Computed values

r²SCAN gives Cs2Bi2O5 (P1) a net magnetic moment per f.u. of 0.00 μ_B.
r²SCAN predicts that CsRb3Cu2P2 (Pm) has a net magnetic moment per f.u. of 0.00 μ_B.
r²SCAN predicts that LSO (lutetium oxyorthosilicate) has a net magnetic moment per f.u. of 0.00 μ_B.
r²SCAN predicts that Nb5GaB2 (I4/mcm) has a net magnetic moment per f.u. of 0.00 μ_B.
r²SCAN predicts that In2Ga3O7 (C2/m) has a net magnetic moment per f.u. of 0.00 μ_B.
PBE gives MnFeNi (I4mm) a net magnetic moment per f.u. of 0.00 μ_B.
r2SCAN+U gives Cs13Fe4O17 (I4) a net magnetic moment per f.u. of 11.00 μ_B.
PBEsol predicts that Sc2Tl2C (P-3m1) has a net magnetic moment per f.u. of 0.00 μ_B.
r²SCAN predicts that Co5Pt (C2/m) has a net magnetic moment per f.u. of 9.95 μ_B.
r2SCAN+U gives Ac2Cu2O5 (Pbam) a net magnetic moment per f.u. of 0.00 μ_B.
r²SCAN predicts that NiPt2Au (P4mm) has a net magnetic moment per f.u. of 1.4 μ_B.
revPBE+D3 gives rock-salt gadolinium nitride a net magnetic moment per f.u. of 7.0 μ_B.
r2SCAN+rVV10 gives K2CaPaSe4 (P2/m) a net magnetic moment per f.u. of 0.00 μ_B.
r²SCAN gives KCo4Ga6 (Cmmm) a net magnetic moment per f.u. of 0.00 μ_B.
PBE gives MnCr3N4 (P-6m2) a net magnetic moment per f.u. of 0.00 μ_B.
r²SCAN gives LaPdCd (P-62m) a net magnetic moment per f.u. of 0.00 μ_B.
r²SCAN predicts that Sc4C2SCl (R-3m) has a net magnetic moment per f.u. of 0.00 μ_B.
r²SCAN gives K2InGaSeS3 (C2/c) a net magnetic moment per f.u. of 0.00 μ_B.
r²SCAN predicts that beryllium selenate (I-4) has a net magnetic moment per f.u. of 0.00 μ_B.
rev-vdW-DF2 predicts that tantalum disulfide (P21/m) has a net magnetic moment per f.u. of 0.00 μ_B.
SCAN+rVV10 gives Cr2S2ClI (Pmm2) a net magnetic moment per f.u. of 6.0 μ_B.
r²SCAN gives La3Nb2N6 (I4/mmm) a net magnetic moment per f.u. of 0.00 μ_B.
r2SCAN+U+rVV10 gives CuZrI6 (C2) a net magnetic moment per f.u. of 0.00 μ_B.
r2SCAN+rVV10 predicts that K2ScTe2F (P63/mmc) has a net magnetic moment per f.u. of 0.00 μ_B.